Calculated properties

* Cd3SSeTe [#44]: GGA-PBE unit cell volume 362.8 Å³, number of atoms in the cell 12
* BaPbF6 [#148]: PET-MAD-S 1.6+D3(BJ) (machine-learned potential) unit cell volume (hexagonal axes, 24 atoms) 356.5 Å³, volume per atom 14.85 Å³
* CaPdO3 [#182]: DFT-LDA unit cell volume (Z = 2) 129.3 Å³
* CsLiMgO2 [#12]: r2SCAN+D4 unit cell volume 303.4 Å³, number of formula units Z 4, volume per atom 15.17 Å³
* Hf3Ti3Cr2N8 [Immm]: GGA-PBEsol unit cell volume 321.1 Å³, number of formula units Z 2, volume per atom 10.04 Å³
* Ni2PtAl3 [#156]: rVV10 unit cell volume 83.63 Å³, number of atoms in the cell 6
* BaPb3O4 [P-62c]: r²SCAN unit cell volume 335.8 Å³, number of formula units Z 2, volume per atom 20.99 Å³
* La3Ni6Zn5 [#71]: r²SCAN unit cell volume (Z = 2) 472.1 Å³
* Ag6CdGa [#123]: r2SCAN+SOC unit cell volume (8 atoms) 139.2 Å³
* C6PF15 [R-3]: r2SCAN+rVV10 unit cell volume (hexagonal axes, 132 atoms) 1581 Å³
* Na2AgNdI6 [R3]: r2SCAN+rVV10 unit cell volume (hexagonal axes) 1150 Å³, number of atoms in the cell 30
* TaW2Mo [#71]: PET-OMat-S (machine-learned potential) unit cell volume 132.0 Å³, number of atoms in the cell 8